First-principles data

Calculations on MgCrPt$_{6}$ intermetallic (P4/mmm) with r²SCAN yield an electronic density of states N(E$_{F}$) with SO coupling of 1.14 per eV per atom and a cohesive energy per atom with spin-orbit coupling (SOC) of 4.97 eV/atom.
With r2SCAN+rVV10, we obtain for C$_{18}$H$_{18}$N$_{2}$O$_{8}$ (P$\bar{1}$) an effective mass of holes at 6° to the ac-plane normal of 25 mₑ.
Calculations on a V$_{Hg}$ center in mercury cadmium telluride HgCd$_{3}$Te$_{4}$ (P$\bar{4}$m2) (at the defect's most favorable μ limit) with r2SCAN+rVV10 with HSE06 band edges yield a formation energy at the VBM for charge state +2 of 1.41 eV, a formation energy at the VBM for charge state 0 of 1.39 eV, a formation energy at the VBM for charge state -1 of 1.71 eV and a formation energy at the VBM for charge state -2 of 2.15 eV.
With r2SCAN+U, we obtain for the cesium neptunium vanadium fluoride Cs$_{2}$NpV$_{3}$F$_{12}$ (R$\bar{3}$m) a magnetization of 0.47 T and a spin polarisation P(E$_{F}$) of 100 %.
Calculations on Li15Si4 (I-43d) with r²SCAN yield a spectral position of the reflectivity minimum of 420 nm and a reflectance at the dip minimum of 35 %.
Calculations on the cobalt fluoride CoF$_{2}$ (Pbcn) with HSE06 yield a theoretical band-gap energy of 5.0 eV.
With HSE06, we obtain for CsSmP2S6 (P21) (remark: 4f levels left out) a theoretical minimum direct band gap of 3.71 eV and a theoretical electronic band gap E$_{g}$ with SOC included of 3.67 eV.
Calculations on the bismuth oxide BiO$_{2}$ (C2/c) with r²SCAN yield a bulk modulus of 79 GPa.
Calculations on β-Al0.25In0.25Ga1.5O3/β-Ga2O3 on β-In0.25Ga1.75O3(010) with a dielectric-dependent hybrid+SOC yield a conduction band offset ΔE$_{c}$ (positive if lower in β-Al$_{0.25}$In$_{0.25}$Ga$_{1.5}$O$_{3}$) of -0.0345 eV, a theoretical bandgap of β-Al$_{0.25}$In$_{0.25}$Ga$_{1.5}$O$_{3}$ of 4.90 eV and a theoretical bandgap of β-Ga$_{2}$O$_{3}$ of 4.86 eV.
With r2SCAN+rVV10 with HSE06 band edges, we obtain for In$_{2}$Si$_{2}$O$_{7}$(110) with a hexagonal MoS$_{2}$(0001) overlayer a valence band offset ΔE$_{v}$ (positive if lower in In$_{2}$Si$_{2}$O$_{7}$) of 2.81 eV and a conduction band offset ΔE$_{c}$ (positive if lower in In$_{2}$Si$_{2}$O$_{7}$) of -0.523 eV.
With r²SCAN, we obtain for La$_{3}$NO$_{2}$ (Fddd) a main component V$_{zz}$ of the EFG tensor at N of -0.09 ×10²¹ V/m², an electric field gradient asymmetry η at the nitrogen nucleus of 0.78, an abs(C$_{Q}$) for N of 0.044 MHz and a highest NQR transition frequency for N of 0.042 MHz.
With r²SCAN, we obtain for the scandium platinum indium germanide Sc$_{2}$Pt$_{4}$InGe (Amm2) a mean imaginary part of the interband dielectric function from 800 to 2500 nm of 29.
Calculations on CuRh$_{3}$ intermetallic (P4/mmm) with GGA-PBEsol yield a bulk resistivity × MFP, directional mean of 6.101 10⁻¹⁶ Ω m², a ρ$_{0λ}$ within the basal plane of 5.455 10⁻¹⁶ Ω m², a ρλ product along [001] of 7.993 10⁻¹⁶ Ω m², a polycrystalline Poisson's ratio ν (Hill average) of 0.282, a polycrystalline longitudinal sound velocity of 5.988 km s⁻¹ and a shear sound speed (polycrystalline) of 3.299 km s⁻¹.
Calculations on the nickel palladium oxide NiPdO$_{3}$ (R$\bar{3}$) with r2SCAN+U yield a square root of the per-axis mean-square displacement (MSD) of Ni at 298 K of 0.063 angstrom, a square root of the per-axis mean-square displacement (MSD) of Pd at 298 K of 0.050 angstrom and a square root of the per-axis mean-square displacement (MSD) of O at 298 K of 0.068 angstrom.
With r2SCAN+rVV10, we obtain for F-43m AlP(111)A on P41212 TeO2(110) a W$_{sep}$ of 1.57 J/m^2, a minimum distance across the interface d$_{min}$ of 1.71 angstrom and an interface dipole Δ of -0.0241 eV.
Calculations on a B$_{Ga}$ center in hexagonal GaN with HSE06 yield a trap level E$_{t}$ − E$_{v}$ (+/0) of 0.04 eV and a donor ionization energy (+/0) of 3.15 eV.